[DFT-r2SCAN] indium zirconium selenide (InZrSe₃) [R3̄]: volume of the conventional unit cell (hexagonal axes) = 933.3 Å³, number of formula units Z = 6